{"formula": "monoclinic niobium oxynitride", "sg": "P2_1/m", "xc": "r²SCAN shifted to the HSE06 gap", "principal refractive index at 589 nm (axis inclined 43° to c)": 2.98, "index of refraction for b-polarized light (589 nm)": 3.12, "refractive index at 589 nm for light polarized at 27° to a": 3.36}
{"formula": "tetragonal CrZnAsO6", "sg": "P4_2nm", "xc": "r²SCAN+U shifted to the HSE06 gap", "refractive index perpendicular to the c axis at 589 nm": 3.03, "c-axis refractive index at 589 nm": 2.81}
{"formula": "tetragonal ordered Cd0.2Zn0.8Se", "sg": "I-4m2", "xc": "r²SCAN shifted to the HSE06 gap", "refractive index perpendicular to the c axis at 589 nm": 2.75, "c-axis refractive index at 589 nm": 2.71}
{"formula": "monoclinic SnTl2Rb2Br6", "sg": "C2/m", "xc": "r²SCAN+rVV10 shifted to the HSE06 gap", "principal refractive index at 589 nm (axis inclined 31° to c)": 2.04, "index of refraction for b-polarized light (589 nm)": 2.14, "refractive index at 589 nm for light polarized at 51° to a": 2.15}
{"formula": "monoclinic C4H10CoKN2O7", "sg": "P2/c", "xc": "r²SCAN+U+rVV10 shifted to the HSE06 gap", "principal refractive index at 589 nm (axis inclined 8° to c)": 1.58, "index of refraction for b-polarized light (589 nm)": 1.62, "refractive index at 589 nm nearly parallel to a*": 1.70}
{"formula": "triclinic W2Ni2CaSr3O12", "sg": "P1", "xc": "r²SCAN+U shifted to the HSE06 gap", "principal refractive index at 589 nm (48° from b)": 2.19, "principal refractive index at 589 nm (axis inclined 33° to c)": 2.19, "refractive index at 589 nm for light polarized at 34° to a": 2.20}
{"formula": "Sr2ZnAsP", "sg": "P21/m", "xc": "r²SCAN+rVV10 shifted to the HSE06 gap", "principal refractive index at 589 nm (axis inclined 5° to c)": 3.35, "index of refraction for b-polarized light (589 nm)": 3.96, "refractive index at 589 nm nearly parallel to a*": 4.43}
{"formula": "Rb2PuO4", "sg": "I4/mmm", "xc": "r²SCAN shifted to the HSE06 gap", "refractive index perpendicular to the c axis at 589 nm": 1.99, "c-axis refractive index at 589 nm": 1.96}
{"formula": "rhombohedral scandium(III) telluride", "sg": "R-3", "xc": "r²SCAN shifted to the HSE06 gap + SOC", "refractive index perpendicular to the c axis at 589 nm": 4.09, "c-axis refractive index at 589 nm": 3.41}
{"formula": "triclinic C7H10CuN2O6", "sg": "P-1", "xc": "r²SCAN+rVV10 shifted to the HSE06 gap", "refractive index at 589 nm for light polarized at 18° to a": 1.60, "n(589 nm) nearly ⊥ ab": 2.17, "principal refractive index at 589 nm (28° from b)": 2.25}
{"formula": "tetragonal FeCs2Cl4", "sg": "I4/mmm", "xc": "r²SCAN+U+rVV10 shifted to the HSE06 gap", "refractive index perpendicular to the c axis at 589 nm": 1.75, "c-axis refractive index at 589 nm": 1.76}
{"formula": "triclinic ScNiBaS3", "sg": "P-1", "xc": "r²SCAN shifted to the HSE06 gap", "refractive index at 589 nm for light polarized at 34° to a": 1.81, "principal refractive index at 589 nm (33° from b)": 2.62, "refractive index at 589 nm for light polarized at 56° to a": 3.10}